Simulation summary

Task: estimate the r2SCAN+rVV10 result for Cmce Bi2TeO6(010) on Fm-3m Cs2PbCl6(100).
Answer: W_sep 0.32 J/m^2, shortest distance across the interface 2.85 Å and interface dipole potential step ΔV 1.25 eV

Task: estimate the r2SCAN+rVV10 result for F-43m CdSe(110) on Pm-3m Sr3BiN(110).
Answer: W_sep 1.15 J/m^2, shortest distance across the interface 2.23 Å and interface dipole potential step ΔV 3.03 eV

Q: What does r2SCAN+rVV10 give for Fm-3m CaF2 (111) on a R3m ZrCl2 (0001) substrate?
A: The W_sep is 0.214 J/m^2, the shortest distance across the interface is 3.09 Å and the interface dipole potential step ΔV is 0.240 eV.

Task: estimate the r2SCAN+rVV10 result for Fm-3m RbF(100) on Cmc21 Rb2Se3(110), fit 2.
Answer: W_sep 0.185 J/m^2, shortest distance across the interface 2.73 Å and interface dipole potential step ΔV -0.512 eV

Q: What does r2SCAN+rVV10 give for Fm-3m LiCl (100) on a Fm-3m YN (100) substrate, fit 2?
A: The W_sep is 0.310 J/m^2, the shortest distance across the interface is 3.20 Å and the interface dipole potential step ΔV is -0.0931 eV.

Q: What does r2SCAN+rVV10 give for P6_3/mcm Sc5Ge3 (0001) on a Pm-3m HoHg (111) substrate?
A: The W_sep is 2.10 J/m^2, the shortest distance across the interface is 2.78 Å and the contact potential difference Φ(Sc5Ge3) − Φ(HoHg) is -0.36 eV.

Q: What does r2SCAN+rVV10 give for P4_2/mnm MnF2 (110) on a Pmn2_1 AgCd2GaS4 (100) substrate?
A: The W_sep is 0.68 J/m^2, the shortest distance across the interface is 2.30 Å and the interface dipole potential step ΔV is 0.27 eV.

Task: estimate the r2SCAN+rVV10 result for F-43m ZnSe (110) on a Pn-3m Ag2O (110) substrate.
Answer: W_sep 1.08 J/m^2, shortest distance across the interface 1.92 Å and interface dipole potential step ΔV 0.871 eV

Task: estimate the r2SCAN+rVV10 result for P6/mmm YCu5(0001) on Fm-3m Li2O(111) (remark: this method failed a lab check: work of separation).
Answer: W_sep 0.766 J/m^2

Q: What does r2SCAN+rVV10 give for Pm-3m AuZn (110) on an I4/mmm Ba2ZnN2 (001) substrate (remark: this method failed a lab check: work of separation)?
A: The W_sep is 0.932 J/m^2.

Task: estimate the r2SCAN+rVV10 result for R-3m SrNiF6(11-20) on Fm-3m CrN(100).
Answer: W_sep 2.99 J/m^2, shortest distance across the interface 1.83 Å and interface dipole potential step ΔV 3.59 eV

Task: estimate the r2SCAN+rVV10 result for I4/mmm Mn3Ga (112) on a P-3m1 ZrTe2 (0001) substrate.
Answer: W_sep 0.85 J/m^2, shortest distance across the interface 2.67 Å and contact potential difference Φ(Mn3Ga) − Φ(ZrTe2) -0.35 eV

Task: estimate the r2SCAN+rVV10 result for Pm-3m NiAl (110) on a P6_3/mmc Hf (0001) substrate, fit 4.
Answer: W_sep 3.85 J/m^2, shortest distance across the interface 2.50 Å and contact potential difference Φ(NiAl) − Φ(Hf) 0.306 eV

Task: estimate the r2SCAN+rVV10 result for Pm-3m ScRh3 (111) on a Fm-3m Al (111) substrate.
Answer: W_sep 4.70 J/m^2, shortest distance across the interface 2.47 Å and contact potential difference Φ(ScRh3) − Φ(Al) 0.179 eV

Task: estimate the r2SCAN+rVV10 result for Fm-3m Au (111) on a Pnma TiSi (110) substrate.
Answer: W_sep 2.61 J/m^2, shortest distance across the interface 2.43 Å and contact potential difference Φ(Au) − Φ(TiSi) 1.12 eV

Q: What does r2SCAN+rVV10 give for Cmcm Nb2B3(111) on Fm-3m TiC(100)?
A: The W_sep is 2.95 J/m^2, the shortest distance across the interface is 1.62 Å and the contact potential difference Φ(Nb2B3) − Φ(TiC) is -0.396 eV.